DFT results

We ran PET-OMat-S (machine-learned potential) on CuCPS (#160) (R3m ordered phase, 55% dissimilar pairs) (remark: doubtful: it relaxed to a cell whose proportions differ from the given one's by over 8%) and found that its total energy minus that of the R3m configuration in which 40% of pairs are unlike is -52.33 meV atom⁻¹.
We ran r2SCAN+SOC on InBiSe2 (#6) (remark: doubtful: it includes the strain energy of another functional's geometry) and found that its total energy minus that of the R3m configuration in which 40% of pairs are unlike is 19.80 meV atom⁻¹.